crystal	symmetry	functional	remark	ΔE<sub>f</sub> [eV/atom]
Cu2InBSe4	Ama2	WC	doubtful: it includes the strain energy of another functional's geometry	-0.2
monoclinic Cs1 Ta3 Te3	P2<sub>1</sub>/m, no. 11	rev-vdW-DF2	-	-0.4
tetragonal Fe1 Mn3 Pd2	P4/mmm, no. 123	PET-OMat-S (machine-learned potential)	doubtful: it relaxed to a cell whose proportions differ from the given one's by over 8%	-0.1
orthorhombic Al2 In2 N1 Sb3	Pmm2, no. 25	DFT (r2SCAN)	-	-0.2
CdAl2SiP4	I-42m	r2SCAN+rVV10	-	-0.5
monoclinic Ir1 Li1 Lu2 O6	P2<sub>1</sub>/c, no. 14	DFT (r2SCAN)	-	-2.6
trigonal Cu2 Y3 Zn1	P-3m1, no. 164	DFT (r2SCAN)	-	-0.3
orthorhombic As7 Cr7 O48 Sn8 Ta1 Y1	Cmm2, no. 35	r2SCAN+U	-	-2.0
orthorhombic Hg3 K2 S8 Sn2	Aea2, no. 41	optB88-vdW	-	-0.6
orthorhombic Cr1 Rh1	Pmma, no. 51	DFT (r2SCAN)	-	-0.2
monoclinic Cd1 Mg2 O3	P2/m, no. 10	SevenNet-l3i5+D3(BJ) (machine-learned potential)	-	-2.2
rhombohedral Fe1 Mn3 Te6	R3, no. 146	DFT (r2SCAN)	-	-0.3